Simulation summary

Calculations on Ba5SrPt4 [C2/m] with r²SCAN yield a formation energy relative to the convex hull of 53 meV atom⁻¹, an E_coh of 4.21 eV/atom, a DOS at EF of 0.42 per eV per atom, a band value of the electronic specific heat coefficient of 9.9 mJ/(mol K²), a crystal density of 6.68 g/cc and a formation energy with SOC of -0.673 eV/atom.
With r²SCAN, we obtain for TaWCo6 [P-6m2] a formation energy relative to the convex hull of 56 meV atom⁻¹, an E_coh of 5.53 eV/atom, a DOS at EF of 0.53 per eV per atom, a band value of the electronic specific heat coefficient of 10.08 mJ/(mol K²), a crystal density of 12.71 g/cc and a formation energy with SOC of 0.004 eV/atom.
Calculations on Sc6Mn2Sb [Immm] with r²SCAN yield a formation energy relative to the convex hull of 92 meV atom⁻¹, an E_coh of 3.95 eV/atom, a DOS at EF of 0.61 per eV per atom, a band value of the electronic specific heat coefficient of 12.96 mJ/(mol K²), a crystal density of 4.26 g/cc and a formation energy with SOC of -0.264 eV/atom.
With PBEsol+DMFT, we obtain for CaNiSe2 [Cmcm] a γ of 6.284 mJ/(mol K²).